{"formula": "tetragonal zircon BiVO4", "sg": "I41/amd", "case": "gap: HSE06", "xc": "the Bethe-Salpeter equation (on r2SCAN's bands)", "E_b^BSE (lowest singlet exciton) [eV]": 0.464, "first bright exciton energy above S_1 [meV]": 0.000, "total oscillator strength of the first bright excitonic transition [per nm³]": 2.32, "first bright exciton's oscillator strength in its most strongly absorbed polarisation [per nm³]": 7.0, "singlet–triplet energy gap ΔE_ST [meV]": 192.3}
{"formula": "BeCa2N2", "sg": "I4/mmm, no. 139", "case": "gap: HSE06", "xc": "the Bethe-Salpeter equation (on r2SCAN's bands)", "E_b^BSE (lowest singlet exciton) [eV]": 0.174, "splitting between the lowest singlet and the first non-dark singlet [meV]": 174, "singlet–triplet energy gap ΔE_ST [meV]": 15.9}